DFT results

Zr₂WVN₄ (zirconium tungsten vanadium nitride) [Cm] | DFT-r2SCAN | unit cell volume 174.7 Å³ | number of atoms in the cell 16